PBEsol predicts that AgFe2SbTe4 [Aem2] has a longest distance from Fe to its first shell of neighbours of 2.541 Å.